Calculated properties

Task: estimate the r2SCAN+rVV10 result for monoclinic TiSbS4 [C2/m].
Answer: convex hull distance ΔE_hull 54 meV atom⁻¹, E_coh 4.18 eV/atom, total DOS at the Fermi energy 0.34 per eV per atom, band-structure Sommerfeld coefficient γ_band 4.74 mJ/(mol K²), ρ_calc 3.80 g/cm^3 and heat of formation with spin-orbit effects included -0.840 eV/atom

Q: What does r²SCAN give for rhombohedral CoIr4 [R-3m]?
A: The convex hull distance ΔE_hull is 26 meV atom⁻¹, the E_coh is 6.62 eV/atom, the total DOS at the Fermi energy is 0.90 per eV per atom, the band-structure Sommerfeld coefficient γ_band is 10.65 mJ/(mol K²), the ρ_calc is 20.13 g/cm^3 and the heat of formation with spin-orbit effects included is 0.022 eV/atom.

Q: What does r²SCAN give for Li2Cd5O5 [C2/m]?
A: The convex hull distance ΔE_hull is 48 meV atom⁻¹, the E_coh is 3.18 eV/atom, the total DOS at the Fermi energy is 0.04 per eV per atom, the band-structure Sommerfeld coefficient γ_band is 1.1 mJ/(mol K²) and the ρ_calc is 6.79 g/cm^3.

Q: What does r²SCAN give for monoclinic Y5Pt2Ge5 [C2/m]?
A: The convex hull distance ΔE_hull is 94 meV atom⁻¹, the E_coh is 5.29 eV/atom, the total DOS at the Fermi energy is 0.32 per eV per atom, the band-structure Sommerfeld coefficient γ_band is 9.1 mJ/(mol K²), the ρ_calc is 7.52 g/cm^3 and the heat of formation with spin-orbit effects included is -1.009 eV/atom.

Task: estimate the r²SCAN result for trigonal Mo2Zn9Ga3 [P-3m1].
Answer: convex hull distance ΔE_hull 0.0 meV atom⁻¹, E_coh 2.48 eV/atom, total DOS at the Fermi energy 0.24 per eV per atom, band-structure Sommerfeld coefficient γ_band 8.0 mJ/(mol K²) and ρ_calc 7.43 g/cm^3

Task: estimate the r²SCAN result for tetragonal La2CoAuC [P4/mmm].
Answer: convex hull distance ΔE_hull 21 meV atom⁻¹, E_coh 5.20 eV/atom, total DOS at the Fermi energy 0.46 per eV per atom, band-structure Sommerfeld coefficient γ_band 5.45 mJ/(mol K²), ρ_calc 8.56 g/cm^3 and heat of formation with spin-orbit effects included -0.482 eV/atom

Task: estimate the r²SCAN result for tetragonal ZnGa3Al12 [P4/mmm].
Answer: convex hull distance ΔE_hull 51 meV atom⁻¹, E_coh 3.27 eV/atom, total DOS at the Fermi energy 0.35 per eV per atom, band-structure Sommerfeld coefficient γ_band 13.3 mJ/(mol K²) and ρ_calc 3.88 g/cm^3

Task: estimate the r2SCAN+rVV10 result for trigonal Hg5TeS4 [P3m1].
Answer: convex hull distance ΔE_hull 63 meV atom⁻¹, E_coh 2.02 eV/atom, total DOS at the Fermi energy 0.05 per eV per atom, band-structure Sommerfeld coefficient γ_band 1.2 mJ/(mol K²), ρ_calc 7.66 g/cm^3 and heat of formation with spin-orbit effects included -0.176 eV/atom